DFT results

Within r²SCAN, tetragonal Sr2Ir3ZnGa4 [P-4m2] is found to have a spectral width of the hyperbolic regime of 0.00 eV and an average interband contribution to Im(ε) in the 800–2500 nm range of 43.
Within r²SCAN, monoclinic Sr2MgIn2 [C2/m] is found to have a spectral width of the hyperbolic regime of 0.00 eV and an average interband contribution to Im(ε) in the 800–2500 nm range of 25.
Within r²SCAN, hexagonal CeIrGeH [P-6m2] is found to have a spectral width of the hyperbolic regime of 0.00 eV and an average interband contribution to Im(ε) in the 800–2500 nm range of 31.
Within r²SCAN, monoclinic Sr3Au4Sn2 [C2/m] is found to have a spectral width of the hyperbolic regime of 0.00 eV and an average interband contribution to Im(ε) in the 800–2500 nm range of 28.
hexagonal BaSrNi4Ge2 [P-6m2] was studied in r²SCAN, where its spectral width of the hyperbolic regime equals 0.86 eV and its average interband contribution to Im(ε) in the 800–2500 nm range equals 10.
rhombohedral La4Zn3In [R-3m] was studied in r²SCAN, where its spectral width of the hyperbolic regime equals 0.00 eV and its average interband contribution to Im(ε) in the 800–2500 nm range equals 34.
tetragonal Ba2Zn3GaAl4 [P-4m2] was studied in r²SCAN, where its spectral width of the hyperbolic regime equals 0.00 eV and its average interband contribution to Im(ε) in the 800–2500 nm range equals 22.
Within r²SCAN, rhombohedral Pt4AuZn10 [R-3m] is found to have a spectral width of the hyperbolic regime of 0.00 eV and an average interband contribution to Im(ε) in the 800–2500 nm range of 34.
orthorhombic MgIn6Ga2 [Immm] was studied in r²SCAN, where its spectral width of the hyperbolic regime equals 0.00 eV and its average interband contribution to Im(ε) in the 800–2500 nm range equals 79.
hexagonal Sc6PdTe2 [P-62m] was studied in r²SCAN, where its spectral width of the hyperbolic regime equals 0.00 eV and its average interband contribution to Im(ε) in the 800–2500 nm range equals 31.
hexagonal PdIn6Sb2 [P-62m] was studied in r²SCAN+rVV10, where its spectral width of the hyperbolic regime equals 0.00 eV and its average interband contribution to Im(ε) in the 800–2500 nm range equals 75.
Within r²SCAN, La4MgZn3 [Pmmm] is found to have a spectral width of the hyperbolic regime of 0.00 eV and an average interband contribution to Im(ε) in the 800–2500 nm range of 31.